Simulation summary

Ca3HfZr2N6 (C2/m, #12), Ca-site vacancy, site 2a at 0 0 0
functional: DD-RSH-CAM
transition level above valence band (+2/-2): 0.30 eV
transition level below conduction band (+2/-2): 1.24 eV